First-principles data

DFT (r2SCAN) predicts that hexagonal HfBe2 (#191) has a Hf 5d orbital occupancy per atom of 2.8 and a centroid of the occupied Hf 5d PDOS (EF = 0) of -1.77 eV. r²SCAN+rVV10 gives triclinic C7H6ClNO2 (#2) a N 2p orbital occupancy per atom of 3.6, a band center ε_2p − E_VBM of occupied N states of -3.13 eV, a Cl 3p orbital occupancy per atom of 5.1 and a band center ε_3p − E_VBM of occupied Cl states of -2.46 eV. DFT (r2SCAN) gives monoclinic Li2MgNpSe4 (#10) a Np 6d orbital occupancy per atom of 2.3, a Np 5f orbital occupancy per atom of 4.0, a band center ε_5f − E_VBM of occupied Np states of -0.83 eV, a Se 4p orbital occupancy per atom of 4.9 and a band center ε_4p − E_VBM of occupied Se states of -1.93 eV. DFT (r2SCAN) predicts that tetragonal ordered Sr3In0.5Ga0.5 (#139) has an In 5s orbital occupancy per atom of 1.7, a centroid of the occupied In 5s PDOS (EF = 0) of -5.17 eV, an In 5p orbital occupancy per atom of 3.1, a centroid of the occupied In 5p PDOS (EF = 0) of -1.16 eV, a Ga 4s orbital occupancy per atom of 1.8 and a centroid of the occupied Ga 4s PDOS (EF = 0) of -5.65 eV. r²SCAN+rVV10 predicts that monoclinic Sn2SbSe6 (#12) has a Sn 5s orbital occupancy per atom of 1.3, a centroid of the occupied Sn 5s PDOS (EF = 0) of -7.99 eV, a Sn 5p orbital occupancy per atom of 2.1, a Sb 5s orbital occupancy per atom of 1.7, a centroid of the occupied Sb 5s PDOS (EF = 0) of -9.28 eV and a Sb 5p orbital occupancy per atom of 2.5. r²SCAN+rVV10 gives C7H11N3O2S (P-1) a C 2p orbital occupancy per atom of 2.6, a band center ε_2p − E_VBM of occupied C states of -5.56 eV, a H 1s orbital occupancy per atom of 0.6, a band center ε_1s − E_VBM of occupied H states of -6.03 eV, an O 2p orbital occupancy per atom of 4.4 and a band center ε_2p − E_VBM of occupied O states of -4.60 eV. DFT (r2SCAN) gives LaCuGe2 (Cmcm) a Ge 4s orbital occupancy per atom of 1.4, a centroid of the occupied Ge 4s PDOS (EF = 0) of -8.81 eV, a Ge 4p orbital occupancy per atom of 2.9 and a centroid of the occupied Ge 4p PDOS (EF = 0) of -3.16 eV. DFT (r2SCAN) gives tetragonal FeNi14As (#123) a Fe 3d orbital occupancy per atom of 6.6, a centroid of the occupied Fe 3d PDOS (EF = 0) of -3.62 eV, a Ni 3d orbital occupancy per atom of 8.8, a centroid of the occupied Ni 3d PDOS (EF = 0) of -2.33 eV, an As 4s orbital occupancy per atom of 1.7 and a centroid of the occupied As 4s PDOS (EF = 0) of -12.82 eV. r²SCAN+U gives PbCo(SeO3)2 (Pna21) a Se 4p orbital occupancy per atom of 2.1, a band center ε_4p − E_VBM of occupied Se states of -5.32 eV, an O 2p orbital occupancy per atom of 4.9 and a band center ε_2p − E_VBM of occupied O states of -3.29 eV. r²SCAN+rVV10 gives LaCuSe2 (P21/c) a La 5d orbital occupancy per atom of 1.8, a La 4f orbital occupancy per atom of 0.2, a band center ε_4f − E_VBM of occupied La states of -2.00 eV, a Cu 3d orbital occupancy per atom of 9.7, a band center ε_3d − E_VBM of occupied Cu states of -2.33 eV and a Se 4p orbital occupancy per atom of 4.7. DFT (r2SCAN) predicts that rhombohedral Sr2Pd6GaP (#166) has a P 3p orbital occupancy per atom of 3.8 and a centroid of the occupied P 3p PDOS (EF = 0) of -4.30 eV. DFT (r2SCAN) predicts that rhombohedral Cs2PaW3O12 (#166) has a Cs 5p orbital occupancy per atom of 6.0, a centroid of the occupied Cs 5p PDOS (EF = 0) of -9.45 eV, a Pa 6d orbital occupancy per atom of 1.6, a centroid of the occupied Pa 6d PDOS (EF = 0) of -5.87 eV, a Pa 5f orbital occupancy per atom of 1.5 and a centroid of the occupied Pa 5f PDOS (EF = 0) of -4.31 eV. DFT (r2SCAN) predicts that Th6RuSn2 (P-62m) has a Th 6d orbital occupancy per atom of 2.9, a centroid of the occupied Th 6d PDOS (EF = 0) of -1.70 eV, a Th 5f orbital occupancy per atom of 0.4, a centroid of the occupied Th 5f PDOS (EF = 0) of -1.21 eV, a Ru 4d orbital occupancy per atom of 7.2 and a centroid of the occupied Ru 4d PDOS (EF = 0) of -2.44 eV. DFT (r2SCAN) gives SrAlSbO5 (C2/c) an Al 3p orbital occupancy per atom of 0.7, a band center ε_3p − E_VBM of occupied Al states of -3.01 eV, a Sb 5s orbital occupancy per atom of 0.7, a band center ε_5s − E_VBM of occupied Sb states of -8.06 eV, a Sb 5p orbital occupancy per atom of 1.1 and a band center ε_5p − E_VBM of occupied Sb states of -4.59 eV. DFT (r2SCAN) predicts that rhombohedral NaRaSc(BO3)2 (#148) has a Sc 3d orbital occupancy per atom of 1.2, a band center ε_3d − E_VBM of occupied Sc states of -3.38 eV, a B 2p orbital occupancy per atom of 1.1, a band center ε_2p − E_VBM of occupied B states of -4.37 eV, an O 2p orbital occupancy per atom of 5.1 and a band center ε_2p − E_VBM of occupied O states of -2.72 eV. r²SCAN+rVV10 gives tetragonal FrPb2Cl5 (#140) a Pb 6s orbital occupancy per atom of 2.0, a band center ε_6s − E_VBM of occupied Pb states of -5.71 eV, a Pb 6p orbital occupancy per atom of 1.3, a Cl 3p orbital occupancy per atom of 5.5 and a band center ε_3p − E_VBM of occupied Cl states of -1.40 eV. DFT (r2SCAN) gives rhombohedral Y2ZnTiO6 (#146) an O 2p orbital occupancy per atom of 5.0 and a band center ε_2p − E_VBM of occupied O states of -2.01 eV. r²SCAN+U predicts that monoclinic K3PaNp2O9 (#5) has a K 3p orbital occupancy per atom of 6.0, a band center ε_3p − E_VBM of occupied K states of -12.92 eV, a Pa 6d orbital occupancy per atom of 1.6, a band center ε_6d − E_VBM of occupied Pa states of -3.75 eV, a Pa 5f orbital occupancy per atom of 1.5 and a band center ε_5f − E_VBM of occupied Pa states of -2.62 eV. DFT (r2SCAN) gives SrPdAu2Ge (Imm2) a Pd 4d orbital occupancy per atom of 9.4, a centroid of the occupied Pd 4d PDOS (EF = 0) of -2.88 eV, an Au 5d orbital occupancy per atom of 9.7, a centroid of the occupied Au 5d PDOS (EF = 0) of -4.77 eV, a Ge 4s orbital occupancy per atom of 1.6 and a centroid of the occupied Ge 4s PDOS (EF = 0) of -9.00 eV. DFT (r2SCAN) gives monoclinic Co2Rh3Pt4 (#12) a Co 3d orbital occupancy per atom of 7.5, a centroid of the occupied Co 3d PDOS (EF = 0) of -2.88 eV, a Rh 4d orbital occupancy per atom of 8.2, a centroid of the occupied Rh 4d PDOS (EF = 0) of -2.85 eV, a Pt 5d orbital occupancy per atom of 8.9 and a centroid of the occupied Pt 5d PDOS (EF = 0) of -3.71 eV. DFT (r2SCAN) gives monoclinic NbVWMo3 (#11) a Nb 4d orbital occupancy per atom of 4.3, a centroid of the occupied Nb 4d PDOS (EF = 0) of -2.14 eV, a V 3d orbital occupancy per atom of 3.8, a centroid of the occupied V 3d PDOS (EF = 0) of -1.60 eV, a W 5d orbital occupancy per atom of 4.9 and a centroid of the occupied W 5d PDOS (EF = 0) of -2.73 eV. r²SCAN+U predicts that BaSrPbMn2Al9O20 (P1) has a Mn 3d orbital occupancy per atom of 4.8, a band center ε_3d − E_VBM of occupied Mn states of -4.13 eV, an Al 3p orbital occupancy per atom of 0.7, a band center ε_3p − E_VBM of occupied Al states of -4.37 eV, an O 2p orbital occupancy per atom of 5.2 and a band center ε_2p − E_VBM of occupied O states of -3.34 eV. DFT (r2SCAN) predicts that Ca2Pt3Si (P63/mmc) has a Pt 5d orbital occupancy per atom of 9.1, a centroid of the occupied Pt 5d PDOS (EF = 0) of -3.54 eV, a Si 3p orbital occupancy per atom of 3.1 and a centroid of the occupied Si 3p PDOS (EF = 0) of -3.81 eV. DFT (r2SCAN) predicts that orthorhombic Ca3Pt4Ge4 (#71) has a Pt 5d orbital occupancy per atom of 9.1, a centroid of the occupied Pt 5d PDOS (EF = 0) of -3.71 eV, a Ge 4s orbital occupancy per atom of 1.5, a centroid of the occupied Ge 4s PDOS (EF = 0) of -9.15 eV, a Ge 4p orbital occupancy per atom of 3.2 and a centroid of the occupied Ge 4p PDOS (EF = 0) of -3.50 eV. DFT (r2SCAN) predicts that YCu2GeSi (I4mm) has a Ge 4p orbital occupancy per atom of 3.3, a centroid of the occupied Ge 4p PDOS (EF = 0) of -3.59 eV, a Si 3p orbital occupancy per atom of 3.2 and a centroid of the occupied Si 3p PDOS (EF = 0) of -3.75 eV. DFT (r2SCAN) predicts that monoclinic Zr2RhGa2 (#12) has a Zr 4d orbital occupancy per atom of 2.9, a centroid of the occupied Zr 4d PDOS (EF = 0) of -1.84 eV, a Rh 4d orbital occupancy per atom of 8.3, a centroid of the occupied Rh 4d PDOS (EF = 0) of -2.81 eV, a Ga 4s orbital occupancy per atom of 1.1 and a centroid of the occupied Ga 4s PDOS (EF = 0) of -6.83 eV. DFT (r2SCAN) predicts that tetragonal Ra2ZnF6 (#139) has a Zn 3d orbital occupancy per atom of 9.9, a band center ε_3d − E_VBM of occupied Zn states of -3.23 eV, a F 2p orbital occupancy per atom of 5.8 and a band center ε_2p − E_VBM of occupied F states of -2.04 eV. r²SCAN+rVV10 gives orthorhombic In5Bi3 (#65) an In 5s orbital occupancy per atom of 1.4, a centroid of the occupied In 5s PDOS (EF = 0) of -4.45 eV, an In 5p orbital occupancy per atom of 1.6, a centroid of the occupied In 5p PDOS (EF = 0) of -3.59 eV, a Bi 6s orbital occupancy per atom of 1.8 and a centroid of the occupied Bi 6s PDOS (EF = 0) of -10.72 eV. r²SCAN+U+rVV10 gives orthorhombic K2AgCuCl5 (#36) a K 3p orbital occupancy per atom of 6.0, a centroid of the occupied K 3p PDOS (EF = 0) of -11.91 eV, an Ag 4d orbital occupancy per atom of 9.8, a centroid of the occupied Ag 4d PDOS (EF = 0) of -2.21 eV, a Cu 3d orbital occupancy per atom of 9.5 and a centroid of the occupied Cu 3d PDOS (EF = 0) of -2.95 eV. r²SCAN+rVV10 predicts that trigonal CsPbScI6 (#149) has an I 5p orbital occupancy per atom of 5.4 and a band center ε_5p − E_VBM of occupied I states of -1.34 eV. DFT (r2SCAN) predicts that monoclinic Sr3Pd3Cu (#12) has a Pd 4d orbital occupancy per atom of 9.7, a centroid of the occupied Pd 4d PDOS (EF = 0) of -2.59 eV, a Cu 3d orbital occupancy per atom of 9.8 and a centroid of the occupied Cu 3d PDOS (EF = 0) of -2.44 eV. DFT (r2SCAN) predicts that tetragonal Yb2Pd2Cd (#127) has a Cd 4d orbital occupancy per atom of 9.9 and a centroid of the occupied Cd 4d PDOS (EF = 0) of -8.95 eV.